1. tetragonal CoCuIn2Ir2Ti2 (P-4m2): r²SCAN abs(CQ) for Co 1.46 MHz, maximum cobalt nuclear quadrupole resonance (NQR) frequency 0.314 MHz, copper electric field gradient (Vzz) -0.16 ×10²¹ V/m², copper electric field gradient (EFG) asymmetry parameter 0.00, abs(CQ) for Cu 0.849 MHz, maximum copper nuclear quadrupole resonance (NQR) frequency 0.425 MHz
2. tetragonal AgBi4F13 (I-4), electron self-trapping: r²SCAN polaron binding energy 1.21 eV, level position below the CBM 3.61 eV, lattice deformation energy 2.40 eV, migration barrier 0.81 eV
3. Ba2TlNbO6 (I4/m): HSE (remark: without LO-TO splitting) highest Γ-point phonon frequency 791 cm-1
4. Zr3Co2Rh (P4/mmm): r²SCAN volume per atom 16.9 Å3/atom
5. rhombohedral AlCrO6Sc2 (R3): r2SCAN + SOC orbital contribution to the Cr magnetic moment with spins oriented along the c axis -0.025 μ_B, mL(Cr) with spins along the a direction -0.024 μ_B
6. rhombohedral Co3CuTaW (R3m): r²SCAN E_form 0.03 eV per atom
7. tetragonal Cd23Mg8Se32Si (P-42m): HSEsol volume per atom 27.4 Å3/atom
8. monoclinic Cu3KTe2 (C2/m): r²SCAN convex hull distance ΔE_hull 20 meV atom⁻¹, atomization energy per atom 3.24 eV per atom, density ρ 5.70 g cm⁻³, E_form (SOC) -0.391 eV per atom
9. triclinic Ag3AuPdSn (P1): r²SCAN E_form -0.13 eV per atom
10. tetragonal GeMg2Se4 (I-42m): r2SCAN+rVV10 basal-plane hole effective mass 1.1 m_0, hole effective mass along [001] 0.40 m_0
11. rhombohedral dinickel trisulfide (R-3c): r²SCAN (remark: The state that began with all its spins parallel has lost its moments, and lies 9.3 meV per spin above this order in r2SCAN, which is far less than parallel spins do in the model. So its spins don't follow the model, and none of these values can be relied on) magnon energy bandwidth 192 meV
12. tetragonal Be5Se2Te3 (I-4m2): GGA-PBEsol elastic modulus C13 45.13 GPa, elastic modulus C33 108.0 GPa, elastic modulus C44 55.14 GPa, ν_VRH 0.226, polycrystalline longitudinal sound velocity 5.089 km/s, vt (polycrystal) 3.029 km/s
13. orthorhombic Au8SiZn2 (Immm): r²SCAN L* value 86, CIELAB a* 2, colour coordinate b* 8, chroma in the CIE L*a*b* colour space 9
14. (110) tetragonal COTi4 surface (I41md), 4.9 Å film: r2SCAN+D3(BJ) mean density of states in a window of roughly ±0.2 eV centred on EF 1.127 states/eV per atom
15. tetragonal YSi2 (103)/trigonal GeO2 (10-10) interface: r2SCAN+rVV10 minimum distance across the interface d_min 1.67 angstrom, interface dipole potential step ΔV -0.94 eV
16. TaVGa2 (Amm2), +1.6% biaxial strain in the (001) plane: rev-vdW-DF2 volume per atom 15.7 Å3/atom
17. Cu3Mn(SeO3)4 (P-1): r2SCAN+U Curie temp. 28 K, mean-field estimate of the ordering temperature 55 K, Curie–Weiss temperature -25 K, magnon energy bandwidth 29 meV, spin-wave stiffness coefficient 93 meV Å², A_exch 0.31 pJ/m
18. NiAs-type niobium(II) sulfide: LDA E_form -1.24 eV per atom
19. (11-22) hexagonal molybdenum monophosphide surface (P-6m2): r²SCAN surface energy 2.23 J m⁻²
20. monoclinic O6Si2Zr (C2/c), hole transport: HSE06 + SOC S at carrier concentration 1e+18 cm⁻³ and T = 300 K 722 μV/K, S at carrier concentration 1e+19 cm⁻³ and T = 300 K 523 μV/K, S at carrier concentration 1e+20 cm⁻³ and T = 300 K 326 μV/K, S at carrier concentration 1e+21 cm⁻³ and T = 300 K 145 μV/K
21. La3Ni2O6 (I4/mmm): r2SCAN+U first moment of the normalized phonon density of states 269 cm-1, Debye temperature from the mean lattice vibrational frequency 516 K, maximum phonon gap width Δω_max 0 cm-1, zero-point energy correction 50.0 meV atom⁻¹, specific heat cv at 298 K 0.371 J g⁻¹ K⁻¹
22. hexagonal Cl5Cs12O3 (P-62m): r2SCAN+rVV10 O-2p N(EF) per eV per O atom 0.012, Cl-3p N(EF) per eV per Cl atom 0.003
23. triclinic In3N2P (P1), neutral interstitial nitrogen (N_i), 24-atom cell, from the pure elements: rev-vdW-DF2 (remark: doubtful: it includes the strain energy of another functional's geometry) ΔEf 2.28 eV
24. rhombohedral Mg9SrY2 (R-3m), neutral yttrium vacancy (V_Y), 48-atom cell, from the pure elements: r2SCAN+SOC (remark: doubtful: it includes the strain energy of another functional's geometry) ΔEf 2.10 eV
25. monoclinic IrPtS5Zr (P21/m): r2SCAN+rVV10 density ρ 6.78 g cm⁻³, E_hull (compound itself excluded from the hull) 56 meV atom⁻¹, atomization energy per atom 5.33 eV per atom
26. trigonal BaO6RuTi (P312): r2SCAN shifted to the HSE06 gap zero-frequency electronic refractive index 2.53, ion-clamped dielectric constant 6.40, birefringence Δn at long wavelengths 0.467, Δn(589 nm) 1.595, direct optical absorption onset E_onset at 1 μm⁻¹ 1.61 eV, theoretical E_onset − Eg 0.01 eV
27. BeV4O9 (P4/n): r2SCAN+U bulk modulus K 127 GPa
28. (C4H8N10)Cl2·2H2O (P-1): r2SCAN+rVV10 hole eff. mass (7° from c) 2.0 m_0, hole eff. mass (5° from bc-plane normal) 5.5 m_0, mh* (6° from b*) 14 m_0
29. (101) orthorhombic AgI3In2 surface (Pnma): r2SCAN+rVV10 surface energy 0.21 J m⁻²
30. P-3m1 TiSe2(0001) on F-43m ZnTe(110): r2SCAN+rVV10 (remark: this method failed a lab check: work of separation) interfacial work of separation 0.202 J m⁻²
31. monoclinic GeO5SiZn (C2/c): r2SCAN+rVV10 net spin moment 0.00 Bohr magnetons per atom
32. trigonal Cd5SeTe4 (P3m1): r2SCAN+rVV10 Bader partial charge averaged over Cd sites 0.65 e, Bader partial charge averaged over Te sites -0.61 e, Bader partial charge averaged over Se sites -0.82 e